| Crystal | Space group | Case | Functional | Hole mobility from full matrix elements, along the best axis [cm²/(V s)] | Hole mobility in the basal plane, where the crystal is tetragonal, trigonal or hexagonal [cm²/(V s)] | Hole mobility along c, where the crystal is tetragonal, trigonal or hexagonal [cm²/(V s)] | Weighted hole mobility, the mobility times the density-of-states mass to the power 3/2 [cm²/(V s)] | Momentum relaxation time of holes [fs] | Size of the Seebeck coefficient with 10¹⁸ holes per cm³, by that model [μV/K] |
|---|---|---|---|---|---|---|---|---|---|
| GeSiC₂ | P3m1 | carriers: holes | PBEsol, with HSE06's band energies | 240 | 240 | 160 | 240 | 110 | 470 |